| formula | symmetry | system | measured | functional | result |
|---|---|---|---|---|---|
| tetragonal CoNiBe$_2$ | P4/mmm, no. 123 | - | - | r2SCAN meta-GGA | D$_{calc}$ 6.59 g cm⁻³; E$_{hull}$ (compound itself excluded from the hull) -1 meV per atom; cohesive energy 4.59 eV atom⁻¹; DOS(E$_F$) 0.39 per eV per atom |
| HfCuSiAs | P4/nmm | (102) surface | - | r2SCAN meta-GGA | WF 4.23 eV |
| monoclinic SnSi$_2$O$_6$ | C2, no. 5 | -1.5% biaxial strain in the (001) plane | - | mBJ | calculated E$_g$ (direct) 5.797 eV |
| cubic ZrRhBi | F$\bar{4}$3m, no. 216 | - | - | r2SCAN meta-GGA | electron density-of-states effective mass 3.69 m0; lightest-direction m$_e$* (r2SCAN) 1.31 m0; largest principal value of the conduction-band effective mass tensor 1.31 m0; CB to CB+1 separation ΔE at the CBM k-point 0.36 eV; density of states effective mass of holes m$_{dh}$ 1.59 m0; lowest hole effective mass in any crystal direction 0.53 m0 |
| tetragonal NaMgSb | P4/nmm, no. 129 | - | - | HSEsol | calculated E$_g$^dir 1.72 eV; D$_{calc}$ 3.46 g cm⁻³; E$_{hull}$ (compound itself excluded from the hull) -119 meV per atom |
| rutile TiO$_2$ | P4$_2$/mnm, no. 136 | +1% uniaxial strain along [100] | unstrained TiO2 (rutile, P42/mnm): electronic permittivity = 7.37 (weighted mean over directions), refractive index = 2.903 (at 589 nm, higher of two principal indices) | DFT (PBEsol) | mean clamped-ion dielectric constant 7.951; long-wavelength refractive index n$_∞$ averaged over polarisation directions 2.820 |
| tetragonal YPaO$_4$ | I4$_1$/amd, no. 141 | - | - | r2SCAN meta-GGA | D$_{calc}$ 8.26 g cm⁻³; E$_{hull}$ (compound itself excluded from the hull) -156 meV per atom; cohesive energy 7.66 eV atom⁻¹ |
| Mo2AsP | P-6m2 | - | - | DFT (PBEsol) | orientationally averaged ρλ figure of merit 11.16 10⁻¹⁶ Ω m²; ρλ perpendicular to the c-axis 12.77 10⁻¹⁶ Ω m²; bulk resistivity × MFP, c direction 8.922 10⁻¹⁶ Ω m²; ν$_{VRH}$ 0.254; longitudinal acoustic velocity (polycrystalline average) 6.874 km s⁻¹; polycrystalline shear wave velocity 3.945 km s⁻¹ |